* Sr2MnAmO6 (Fm-3m): r2SCAN+U splitting between the top valence band and the next same-spin band 0.50 eV